{"formula": "half-Heusler TiFeTe", "case": "hole transport", "xc": "r²SCAN+SOC", "remark": "The undoped crystal's own electrons and holes change the coefficient by 10 μV/K or more up to 10¹⁸ per cm³ at 900 K, and the second set's often at heavier doping and lower temperature too. Those values hang on the gap, and on giving electrons and holes the same relaxation time. r2SCAN usually makes a gap too narrow", "absolute Seebeck coefficient S(T = 300 K) at doping level N = 1e+18 cm⁻³ [μV/K]": 696, "absolute Seebeck coefficient S(T = 300 K) at doping level N = 1e+19 cm⁻³ [μV/K]": 498, "absolute Seebeck coefficient S(T = 300 K) at doping level N = 1e+20 cm⁻³ [μV/K]": 303, "absolute Seebeck coefficient S(T = 300 K) at doping level N = 1e+21 cm⁻³ [μV/K]": 129}
{"formula": "orthorhombic BiSc2SbO8", "sg": "Immm, No. 71", "xc": "DFT-PBEsol", "bulk modulus B [GPa]": 171}
{"formula": "Sc4Rh7P6", "sg": "Im-3m", "xc": "DFT-r2SCAN", "reflection dip wavelength λ_dip [nm]": 620, "reflectance R(λ_dip) [%]": 43}
{"formula": "rhombohedral TaBiBa2O6", "sg": "R-3, No. 148", "xc": "DFT-r2SCAN", "mean electronic dielectric constant ε_∞": 5.135, "static refractive index n(0) averaged over directions": 2.266, "optical birefringence (extraordinary minus ordinary)": -0.022}
{"formula": "tetragonal Ti2Ba3O6", "sg": "I4/mmm, No. 139", "xc": "r²SCAN+DMFT at 600 K", "magnetic-ion PDOS normalized to the total DOS at the poorer DMFT gap edge (0 when the gap is absent or determined by a wide band) [%]": 0.00}
{"formula": "cubic Cu7Mn", "sg": "Fm-3m, No. 225", "xc": "DFT-r2SCAN", "phonon cutoff frequency [1/cm]": 275, "phonon band centre [1/cm]": 168, "θ_D (from mean phonon frequency) [K]": 322, "largest phonon DOS gap [1/cm]": 0, "zero-point energy (ZPE) [meV atom⁻¹]": 31.3, "specific heat c_v at 298 K [J g⁻¹ K⁻¹]": 0.376}
{"formula": "rhombohedral Y8SiP3Se4", "sg": "R-3m, No. 166", "xc": "DFT-r2SCAN", "D(E_F) [per eV per atom]": 0.31}
{"formula": "rhombohedral ordered MgSe0.5S0.5", "sg": "R-3m, No. 166", "case": "S-site vacancy (V(S))", "xc": "DFT-HSE06", "(2+/1+) level relative to the valence band maximum [eV]": 1.74, "(2+/1+) level's depth below the conduction band minimum [eV]": 1.16, "(1+/0) level relative to the valence band maximum [eV]": 1.98, "(1+/0) level's depth below the conduction band minimum [eV]": 0.92}
{"formula": "Cs2NbCl4F2", "sg": "I4/mmm", "xc": "r²SCAN+rVV10 shifted to the HSE06 gap", "theoretical excess of the optical onset over the energy gap [eV]": 0.60, "direct absorption onset at α = 10 μm⁻¹ [eV]": 3.21, "direct absorption coefficient at 589 nm [per μm]": 0.00, "maximum theoretical PV efficiency for a 0.5-micrometer-thick absorber (direct absorption only) [%]": 0.9}
{"formula": "hexagonal NiFrCl3", "sg": "P6_3/mmc, No. 194", "xc": "r²SCAN+U+rVV10", "electron density-of-states effective mass [mₑ]": 12, "effective DOS N_c (T = 300 K) [cm^-3]": 1.1e+21, "CB1–CB2 separation within the CBM spin channel [eV]": 0.00, "m_h* [mₑ]": 4.0, "density of states effective mass of holes [mₑ]": 7.7, "N_V (300 K) [cm^-3]": 5.4e+20}
{"formula": "triclinic C4H13GaN2", "sg": "P-1, No. 2", "xc": "r²SCAN+rVV10", "hole effective mass m_h* at 12° to the [101] axis [mₑ]": 2.0, "m_h* along [10−1] [mₑ]": 6.8}
{"formula": "tetragonal TiSiTe", "sg": "P4/nmm, No. 129", "xc": "r²SCAN+rVV10", "theoretical band gap [eV]": 0.00}
{"formula": "beta-As2Te3", "xc": "r²SCAN+D3(BJ)", "lowest optical phonon frequency at Γ (imaginary shown as negative) [1/cm]": 16.78}
{"formula": "Y2ZnTiO6", "sg": "P21/c", "case": "electrons", "xc": "HSE06+SOC", "absolute Seebeck coefficient S(T = 900 K) at doping level N = 1e+18 cm⁻³ [μV/K]": -765, "absolute Seebeck coefficient S(T = 900 K) at doping level N = 1e+19 cm⁻³ [μV/K]": -566, "absolute Seebeck coefficient S(T = 900 K) at doping level N = 1e+20 cm⁻³ [μV/K]": -370, "absolute Seebeck coefficient S(T = 900 K) at doping level N = 1e+21 cm⁻³ [μV/K]": -188}
{"formula": "tetragonal CrLa2C2", "sg": "P4_2/mnm, No. 136", "xc": "DFT-r2SCAN", "shortest Cr–C bond length [Å]": 1.97, "shortest La–C bond length [Å]": 2.46}
{"formula": "orthorhombic AlCdSbTe", "sg": "Pmn2_1, No. 31", "xc": "DFT-r2SCAN", "ε_∞ (r2SCAN)": 8.83}
{"formula": "tetragonal IrMgSc", "sg": "I4mm, No. 107", "xc": "DFT-r2SCAN", "D(E_F) [per eV per atom]": 0.067}
{"formula": "monoclinic PtY3Si3", "sg": "C2/m, No. 12", "xc": "DFT-r2SCAN", "L*": 71, "CIE 1976 a* coordinate": 0.00, "CIELAB yellow-blue coordinate b*": -1, "chroma C*": 1}
{"formula": "In3Ga4NAs6", "sg": "Cm", "xc": "PET-OMat-S (machine-learned potential)", "lowest optical phonon frequency at Γ (imaginary shown as negative) [1/cm]": 44.46}
{"formula": "monoclinic U2Cs2O7", "sg": "C2/m, No. 12", "case": "n-type carriers", "xc": "r²SCAN+SOC", "remark": "The undoped crystal's own electrons and holes change the coefficient by 10 μV/K or more up to 10¹⁸ per cm³ at 900 K, and the second set's often at heavier doping and lower temperature too. Those values hang on the gap, and on giving electrons and holes the same relaxation time. r2SCAN usually makes a gap too narrow. HSE06 gives these bands a gap of 2.96 eV", "peak τ-scaled power factor σS²/τ at 300 K [×10¹⁰ W/(m K² s)]": 8.0, "peak τ-scaled power factor σS²/τ at 600 K [×10¹⁰ W/(m K² s)]": 11, "peak τ-scaled power factor σS²/τ at 900 K [×10¹⁰ W/(m K² s)]": 12}
{"formula": "orthorhombic GaYBa2Te5", "sg": "Cmc2_1, No. 36", "case": "antisite Ba on the Y sublattice (Ba(Y))", "xc": "r²SCAN+rVV10 with HSE06 band edges", "remark": "further charges may be stable", "(0/1−) level relative to the valence band maximum [eV]": 0.13, "(0/1−) level's depth below the conduction band minimum [eV]": 0.95}
{"formula": "orthorhombic Au3CuSr4", "sg": "Pmm2, No. 25", "xc": "DFT-r2SCAN", "D(E_F) [per eV per atom]": 0.59}
{"formula": "Tl2NpPu2S6", "sg": "C2/m", "xc": "r²SCAN+rVV10", "effective mass of holes at 3° to the a-axis [mₑ]": 15, "b-axis hole effective mass [mₑ]": 18}
{"formula": "Co2Pd2O7", "sg": "Fd-3m", "xc": "r²SCAN+U", "d ln M/d ln V": 1.07, "bulk modulus under hydrostatic loading [GPa]": 179}